DFT (r2SCAN) run on Sc3Zr2Cu3 [#71] finished: elastic tensor component C11 = 145 GPa, elastic tensor component C12 = 63.2 GPa, elastic tensor component C13 = 74.7 GPa, elastic tensor component C22 = 146 GPa, elastic tensor component C23 = 60.9 GPa, elastic tensor component C33 = 148 GPa
DFT (r2SCAN) run on Co5Si [#65] finished: magnetization = 1.47 T, spin polarization of the density of states at the Fermi level = -43 %
DFT (r2SCAN) run on NbCo5Ga4 [#123] finished: gallium 4p occupation number per atom = 2.4, occupied Ga 4p band centre relative to E_F = -4.49 eV
DFT (r2SCAN) run on Sc6IrAl5 [Cmmm] finished: G-modulus = 44.8 GPa, E-modulus = 116 GPa, Poisson's ratio = 0.29, calculated density = 4.43 g/cm^3, bulk modulus −V(∂P/∂V) = 92.1 GPa, universal elastic anisotropy index = 4.8
r2SCAN+rVV10 run on Ba2ZnSb [#38] (remark: metallic, and in good metals electrons carry most of the heat) finished: B/G ratio = 1.75, compressional wave velocity = 3.12 km/s, shear-wave speed c_s = 1.78 km/s, average speed of sound = 1.98 km/s, Debye temperature T_D = 177 K, minimal lattice thermal conductivity (k_min) = 0.34 W/(m·K)
r2SCAN+rVV10 run on K2Na2ZnAs2 [#166] finished: V_zz at the As nucleus = 5.52 ×10²¹ V/m², EFG asymmetry parameter η at the As site = 0.00, unsigned quadrupole coupling constant (QCC) of As = 41.5 MHz, highest NQR transition frequency for As = 20.7 MHz
PBEsol+DMFT run on CaSr2PdO5 [#71] (remark: doubtful: the differences between the cells may be largely numerical noise or rounding) finished: calculated band gap = 0.97 eV
r2SCAN+rVV10 run on monoclinic GeAs [C2/m] finished: u_rms(Ge) along a at 298 K = 0.121 Å, rms displacement of Ge along the b axis at 298 K = 0.092 Å, root-mean-square displacement of germanium along the c axis at 298 K = 0.108 Å, u_rms(As) along a at 298 K = 0.118 Å, rms displacement of As along the b axis at 298 K = 0.097 Å, root-mean-square displacement of arsenic along the c axis at 298 K = 0.110 Å